r2SCAN predicts that a neutral vacancy on the Ge sublattice (VGe) in spinel Cu2GeO4 in I41/amd (μ_Ge at the Ge-rich limit) has a formation energy without structural relaxation of 9.95 eV. r2SCAN predicts that a neutral Mn vacancy in MnFe8 in I4/mmm (Mn-rich) has a formation energy without structural relaxation of 2.01 eV and a ΔM_tot of 6.2 μ_B. r2SCAN gives a neutral vacancy on the Ge sublattice (VGe) in Ti6Ge5 in Ibam (Wyckoff position 4a at (0, 0, 0.25), Ge-rich limit) a formation energy without structural relaxation of 2.69 eV and a ΔM_tot of 0.0 μ_B. r2SCAN predicts that a neutral vacancy on the Bi sublattice (VBi) in BiLaO4 in P21/c (μ_Bi at the Bi-rich limit) has a formation energy without structural relaxation of 11.56 eV and a ΔM_tot of 1 μ_B. r2SCAN gives a neutral vacancy on the Sr sublattice (VSr) in SrO2 (strontium peroxide) in Pnma (μ_Sr at the Sr-rich limit) a formation energy without structural relaxation of 8.79 eV and a ΔM_tot of 2 μ_B. r2SCAN predicts that a neutral vacancy on the Al sublattice (VAl) in Al3ScN4 in Cm (Wyckoff position 2a at (0.75, 0, 0.42), Al-rich limit) has a formation energy without structural relaxation of 10.16 eV and a ΔM_tot of 3 μ_B. r2SCAN gives a neutral vacancy on the O sublattice (VO) in Ba3ZnNb2O9 (barium zinc niobate) in P-3m1 (6i site at (0.17, 0.83, 0.68), O-rich conditions) a formation energy without structural relaxation of 6.46 eV and a ΔM_tot of 0.0 μ_B. r2SCAN predicts that a neutral vacancy on the As sublattice (v_As) in V3As2 in P4/m (4j, frac. coords. 0.09 0.25 0, μ_As at the As-rich limit) has a formation energy without structural relaxation of 3.77 eV and a ΔM_tot of -1.5 μ_B. r2SCAN gives a neutral vacancy on the C sublattice (VC) in AlTa3C2 MAX phase (μ_C at the C-rich limit) a formation energy without structural relaxation of 1.90 eV and a ΔM_tot of 0.0 μ_B. r²SCAN+rVV10 predicts that a neutral vacancy on the Se sublattice (VSe) in Sb16Se3 in R-3m (Wyckoff 6c, x = 0, y = 0, z = 0.36, selenium-rich) (remark: ends as Sb on Se's site beside a vacancy of Sb) has a formation energy without structural relaxation of 2.02 eV. r2SCAN gives a neutral vacancy on the Ge sublattice (VGe) in orthorhombic palladium monogermanide (μ_Ge at the Ge-rich limit) a formation energy without structural relaxation of 1.31 eV and a ΔM_tot of 0.0 μ_B. r2SCAN gives a neutral vacancy on the N sublattice (VN) in W2N (ditungsten nitride) in P63/mmc (μ_N at the N-rich limit) a formation energy without structural relaxation of 3.37 eV and a ΔM_tot of 0.0 μ_B. r²SCAN+rVV10 predicts that a neutral vacancy on the Ag sublattice (VAg) in SnAg2TeS2 in Imm2 (μ_Ag at the Ag-rich limit) has a formation energy without structural relaxation of 0.91 eV. r2SCAN predicts that a neutral vacancy on the Sr sublattice (VSr) in Ag2SrSi2 in I4/mmm (μ_Sr at the Sr-rich limit) has a formation energy without structural relaxation of 4.07 eV and a ΔM_tot of 0.0 μ_B. r2SCAN gives a neutral vacancy on the Ir sublattice (VIr) in Ir3S8 in R-3 (μ_Ir at the Ir-rich limit) a formation energy without structural relaxation of 2.37 eV and a ΔM_tot of 1 μ_B. r2SCAN predicts that a neutral Pr vacancy in PrNi4B in P6/mmm (site 1b at 0 0 0.5, Pr-rich) has a formation energy without structural relaxation of 3.14 eV and a change in total magnetic moment excluding 4f moments of 0.0 μ_B. r²SCAN+U predicts that a neutral Te vacancy in MnV2TeO7 in P-1 (Te-rich) has a formation energy without structural relaxation of 6.64 eV and a ΔM_tot of -4 μ_B.